Computed values

compound & symmetry & theory & result \\
\hline
RaSr$_2$In$_6$O$_{12}$ & P$\bar{6}$, #174 & r2SCAN & m*$_{DOS}$ (electrons) 0.25 m₀; N$_c$ at room temperature 3.2e+18 per cm³; spacing of the two lowest CBs 1.55 eV; hole mass 5.7 m₀; density of states effective mass of holes 18 m₀; effective density of states in the valence band at room temperature 1.9e+21 per cm³ \\
LaTaO4 & Pbca & r2SCAN & m*$_{DOS}$ (electrons) 2.0 m₀; N$_c$ at room temperature 7.1e+19 per cm³; spacing of the two lowest CBs 0.00 eV; hole mass 1.9 m₀; density of states effective mass of holes 2.7 m₀; effective density of states in the valence band at room temperature 1.1e+20 per cm³ \\
RbIn2NpBr6 & R3 & r2SCAN+rVV10 & m*$_{DOS}$ (electrons) 18 m₀; N$_c$ at room temperature 1.9e+21 per cm³; gap to the next-higher conduction band in the same spin channel 0.09 eV; E$_{CBM}$(opposite spin) − E$_{CBM}$ 0.64 eV; density of states effective mass of holes 15 m₀; effective density of states in the valence band at room temperature 1.4e+21 per cm³ \\